Hf2TiIrO8 (space group C2/m) by MGGAC (remark: another spin order may be lower) → magnetic moment 1.00 μB/formula unit
Hf2FeCo (space group P4/mmm) by DFT (r2SCAN) → total magnetic moment per formula unit 1.18 μB
Sc2IrGa8 (space group P4/mmm) by r2SCAN+rVV10 → total magnetic moment 0.00 μB per formula unit
CeAlSi (space group I41md) by DFT (PBEsol) → net moment 0.86 μB/formula unit
zinc aluminate spinel (space group Fd-3m) by r2SCAN+U → net moment 0.00 μB per formula unit
NpB2C (space group R-3m) by MVS (remark: other calculations of this phase find no net moment) → magnetic moment 3.37 μB per formula unit
CaLa3Mn2TiNbO12 (space group P1) by r2SCAN+U → total spin moment 0.00 μB/formula unit
CrCo8 (space group I4/mmm) by DFT (PBEsol) (remark: doubtful; another spin order may be lower) → magnetic moment 8.66 μB per formula unit
Pd12CuAu6 (space group R-3) by DFT (r2SCAN) → total spin moment 2.21 μB per formula unit
MgV2Cl6 (space group C2/m) by optPBE-vdW (remark: not the ground state) → magnetic moment per formula unit 6.00 μB
CaIn2Sn2 (space group Cmmm) by DFT (PBE) → total magnetic moment 0.00 μB per formula unit
FrPbI3 (space group Cmcm) by r2SCAN+rVV10 → net magnetic moment 0.00 μB per formula unit
VCu3 (space group Pm-3m) by hybrid DFT (HSE06) (remark: another spin order may be lower) → net magnetic moment 3.91 μB/formula unit
Co10Be11Al5 (space group P4/mmm) by DFT (r2SCAN) → net moment 0.00 μB/formula unit
LaYCoN3 (space group Imm2) by DFT (r2SCAN) → total spin moment per formula unit 2.0 μB
NaFeO6I (space group P312) by DFT (PBEsol) → total magnetic moment 2.00 μB per formula unit
HfSnO4 (space group Cmmm) by hybrid DFT (HSE06) → magnetic moment per formula unit 0.00 μB
CaY6S8 (space group Fm-3m) by DFT (r2SCAN) → total magnetic moment 0.00 μB per formula unit
Mg2PtCuIn2 (space group Fdd2) by DFT (PBE) → magnetic moment 0.00 μB/formula unit
CaCd2P2 (space group P-3m1) by BEEF-vdW → total spin moment 0.00 μB per formula unit
double perovskite La2CoPtO6 by r2SCAN+U → magnetic moment per formula unit 0.00 μB
La4Mn3O12 (space group P2_1/c) by DFT (r2SCAN) → magnetic moment 0.00 μB per formula unit
BaCoIrO6 (space group P312) by r2SCAN+U → magnetic moment 0.00 μB per formula unit
LiV(SO4)2 (space group P1) by r2SCAN+U → net magnetic moment 2.00 μB/formula unit
SrRh4P3 (space group P4/mmm) by DFT (r2SCAN) → total magnetic moment per formula unit 0.00 μB
sodium ferrite (NaFeO2) (space group R-3m) by DFT (LDA) (remark: other calculations of this phase find no net moment) → magnetic moment 1.0 μB per formula unit
Pb4Bi3Fe2Cr3O16 (space group Cm) by r2SCAN+U → magnetic moment 0.00 μB per formula unit
NaCa3Si8 (space group R-3m) by DFT (r2SCAN) → net magnetic moment 0.00 μB/formula unit
BaNi5Ge3 (space group Cmcm) by DFT (r2SCAN) → net moment 0.00 μB/formula unit
Y5Co4Cu (space group P4/mmm) by DFT (r2SCAN) (remark: another spin order may be lower) → net magnetic moment 2.13 μB per formula unit
Cs2MgP2S6 (space group P2_1/c) by r2SCAN+rVV10 → net magnetic moment 0.00 μB per formula unit
La2Pd4Si3P (space group P4mm) by DFT (r2SCAN) → magnetic moment 0.00 μB/formula unit